First-principles data

SnGeSi2O8 (Imm2)
functional: PBEsol
volume of the unit cell: 223.4 Å³
number of formula units Z: 2
volume per atom: 9.309 Å³

ErPt2Si (Pnma, orthorhombic)
functional: r2SCAN
volume of the unit cell (16 atoms): 273.6 Å³